DFT results

[PET-MAD-S 1.6 (machine-learned potential)] In2PtAg (P4/mmm) (remark: doubtful: it relaxed to a cell whose proportions differ from the given one's by over 8%): mean atomic volume = 18.8 Å3/atom